{"compound": "KCd4P3 (potassium cadmium phosphide)", "space_group": "R-3m", "method": "DFT-LDA", "volume of the unit cell (hexagonal axes, 24 atoms) [Å³]": 550.0}
{"compound": "RhSbTeO6", "space_group": "P-1", "method": "r2SCAN+rVV10", "volume of the unit cell [Å³]": 437.8, "number of atoms in the cell": 36}
{"compound": "HfZrTi2O8 (hafnium zirconium titanium oxide)", "space_group": "P422", "method": "PET-OMat-S (machine-learned potential)", "volume of the unit cell [Å³]": 128.1, "number of formula units Z": 1}
{"compound": "intermetallic Mg2NiAg", "space_group": "Fm-3m", "method": "DFT (PBEsol)", "volume of the unit cell (16 atoms) [Å³]": 250.7}
{"compound": "SrAgBiS3", "space_group": "P21/m", "method": "DFT (PBEsol)", "volume of the unit cell (Z = 2) [Å³]": 287.1}
{"compound": "intermetallic Sr6Ag3AlSn2", "space_group": "C2", "method": "HSE06 hybrid DFT", "volume of the unit cell [Å³]": 809.3, "number of atoms in the cell": 24, "volume per atom [Å³]": 33.72}
{"compound": "CsRb2CrF7 (cesium rubidium chromium fluoride)", "space_group": "P4/mbm", "method": "PBE+U", "volume of the unit cell (22 atoms) [Å³]": 424.8}
{"compound": "intermetallic FeNiGaAl", "space_group": "Pmmm", "method": "r2SCAN meta-GGA", "volume of the unit cell (Z = 1) [Å³]": 48.28, "volume per atom [Å³]": 12.07}
{"compound": "TaNbCS2", "space_group": "P3m1", "method": "r2SCAN+rVV10", "volume of the unit cell (Z = 1) [Å³]": 80.30, "volume per atom [Å³]": 16.06}
{"compound": "Ba3Ta2O8 (barium tantalum oxide)", "space_group": "R-3m", "method": "MACE-MPA-0 (machine-learned potential)", "volume of the unit cell (hexagonal axes, Z = 3) [Å³]": 718.4}
{"compound": "Cu3Mn4ThO12", "space_group": "Im-3", "method": "PBE+U", "volume of the unit cell [Å³]": 416.0, "number of atoms in the cell": 40}
{"compound": "intermetallic LaPtNi2Pd2", "space_group": "Cmmm", "method": "DFT (PBEsol)", "volume of the unit cell [Å³]": 196.3, "number of formula units Z": 2}
{"compound": "B3P2Sb", "space_group": "Imm2", "method": "DFT (PBEsol)", "volume of the unit cell [Å³]": 160.2, "number of formula units Z": 2}
{"compound": "BaMn2P2 (barium manganese phosphide)", "space_group": "I4/mmm", "method": "DFT (PBE)", "volume of the unit cell [Å³]": 200.0, "number of atoms in the cell": 10, "volume per atom [Å³]": 20.00}
{"compound": "intermetallic Mg2Lu3In", "space_group": "P-3m1", "method": "DFT-LDA", "volume of the unit cell [Å³]": 140.1, "number of atoms in the cell": 6, "volume per atom [Å³]": 23.34}
{"compound": "BaAgGa3", "space_group": "I4mm", "method": "BLYP", "volume of the unit cell [Å³]": 258.5, "number of formula units Z": 2}